DFT results

formula & symmetry & method & refractive index at 589 nm (across c) & refractive index at 589 nm (along c) \\
\hline
Ag$_2$MnTeO$_6$ & R3 & r2SCAN+U shifted to the HSE06 gap & 2.55 & 2.51 \\